Within GGA-PBE, Co3O4 in Fd-3m, No. 227 (remark: doubtful) is found to have a unit cell volume (Z = 8) of 518.4 Å³.
CoS in F-43m, No. 216 was studied in r2SCAN+rVV10, where its volume of the conventional unit cell equals 139.2 Å³ and its number of formula units Z equals 4.
Within r²SCAN, Mg5Gd in P2/m (remark: doubtful: it relaxed to a cell whose proportions differ from the given one's by over 8%) is found to have a volume of the unit cell (Z = 1) of 147.1 Å³.
Within SevenNet-0+D3(BJ) (machine-learned potential), AgGaCl3Br in P1 is found to have a cell volume of 167.2 Å³ and a number of formula units Z of 1.
LaNiRuSn2 in P4/nmm, No. 129 was studied in GGA-PBEsol, where its cell volume V equals 204.5 Å³ and its number of formula units Z equals 2.
Within r²SCAN, LaPd in Pnma, No. 62 is found to have a unit cell volume of 204.2 Å³ and a number of atoms in the cell of 8.
Within GGA-PBE, Cs2PbSnCl6 in P4/mmm, No. 123 is found to have a unit-cell volume of 366.8 Å³ and a number of atoms in the cell of 10.
Within GGA-PBE, wurtzite AlP is found to have a volume of the unit cell (Z = 2) of 83.70 Å³.
orthorhombic SrTcO3 was studied in HSE, where its unit cell volume equals 245.4 Å³ and its number of atoms in the cell equals 20.
Al3PAsSb in Cm was studied in SevenNet-l3i5 (machine-learned potential), where its cell volume V (Z = 2) equals 298.1 Å³.
Ga4NP3 in R3m, No. 160 was studied in GGA-PBE, where its unit cell volume (hexagonal axes, Z = 3) equals 445.5 Å³ and its volume per atom equals 18.56 Å³.
Within r²SCAN, Hf3Zr3PdSb2 in P-62m, No. 189 is found to have a cell volume of 193.6 Å³ and a number of formula units Z of 1.
Within r²SCAN, TaFeAs in Pnma, No. 62 is found to have a cell volume V of 167.2 Å³, a number of atoms in the cell of 12 and a volume per atom of 13.93 Å³.
Within PET-OMAD-S (machine-learned potential), CdZn5S6 in P3m1, No. 156 is found to have a volume of the conventional unit cell of 241.1 Å³ and a number of atoms in the cell of 12.
K2NiF4-type Ca2SiO4 was studied in GGA-PBEsol, where its unit cell volume (14 atoms) equals 147.8 Å³ and its volume per atom equals 10.56 Å³.
Cd4HgS5 in I-4m2 was studied in Stillinger-Weber (force field), where its volume of the conventional unit cell equals 497.9 Å³ and its number of atoms in the cell equals 20.
Within rVV10, Ti3MoSe8 in P-6m2, No. 187 is found to have a volume of the conventional unit cell of 268.7 Å³ and a number of atoms in the cell of 12.
Within PET-OMAD-S (machine-learned potential), CaLaAsTe in R3m, No. 160 is found to have a volume of the unit cell (hexagonal axes) of 361.8 Å³ and a number of atoms in the cell of 12.
Within r2SCAN+SOC, Ba2Al7Si in P-4m2, No. 115 is found to have a conventional cell volume (10 atoms) of 233.1 Å³.
ZrPdSn in P63mc, No. 186 was studied in GGA-PBEsol, where its cell volume (6 atoms) equals 117.9 Å³ and its volume per atom equals 19.65 Å³.
YCo4Sn2GeSb9 in P1, No. 1 was studied in r2SCAN+rVV10, where its conventional cell volume equals 365.2 Å³, its number of formula units Z equals 1 and its volume per atom equals 21.48 Å³.
Within r²SCAN, PbSnF6 in R-3, No. 148 is found to have a unit cell volume (hexagonal axes, Z = 3) of 323.8 Å³.
Within r²SCAN, CaIr4Si2 in P42/mnm is found to have a unit cell volume (Z = 2) of 219.8 Å³.
FeAuAl3 in P3m1 was studied in r²SCAN, where its volume of the unit cell (5 atoms) equals 78.40 Å³.